Computed values

At the DFT (LDA) level, Si2N2O in #36 shows a cell volume V of 235.0 Å³ and a number of formula units Z of 4.

At the AM05 level, V2MoAl in #40 shows a unit cell volume of 222.3 Å³, a number of atoms in the cell of 16 and a volume per atom of 13.90 Å³.

At the r2SCAN+U+rVV10 level, SrMg3Cr8F48 in #2 shows a unit cell volume of 743.4 Å³, a number of formula units Z of 1 and a volume per atom of 12.39 Å³.

At the MACE-MPA-0 (machine-learned potential) level, Si5Ge4Sn in R3m shows a volume of the conventional unit cell (hexagonal axes) of 686.6 Å³ and a number of formula units Z of 3.

At the DFT-r2SCAN level, Na2In2SiS6 in #9 shows a volume of the unit cell of 1107 Å³ and a number of formula units Z of 4.

According to DFT-HSE06, HfRhCuAl in #216 has a unit-cell volume (Z = 4) of 243.9 Å³.

At the DFT-r2SCAN level, Si2O3Te in Ima2 shows a unit-cell volume of 503.5 Å³ and a number of atoms in the cell of 24.

According to DFT-r2SCAN, AgGe2SiP4 in #42 has a unit-cell volume of 648.6 Å³ and a number of formula units Z of 4.

According to DFT-r2SCAN, Na2HfP2 in #164 has a unit cell volume of 104.8 Å³ and a number of formula units Z of 1.

At the DFT-r2SCAN level, LiBO2 in P21/c shows a volume of the conventional unit cell of 147.5 Å³ and a number of atoms in the cell of 16.

At the DFT-PBEsol level, Mn2Ni4Zn3 in #12 shows a cell volume (Z = 2) of 208.8 Å³.

According to rVV10, MgZr2Al in P4/mmm has a conventional cell volume (4 atoms) of 82.36 Å³.